Simulation summary

* gadolinium telluride GdTe2 (P4/nmm): DFT-HSE06 total magnetic moment per atom 2.3 μB/atom